Simulation summary

K2BaPuBr8 (No. 10)
functional: r2SCAN+U
hull distance: 83 meV per atom
ρ: 3.75 g/cm^3

TaNbSi3C5 (P3m1), neutral Li interstitial, 40-atom cell
functional: hybrid DFT (HSE06)
electronic DOS in a window of about ±0.4 eV centered on the Fermi energy: 0.229 states/eV per atom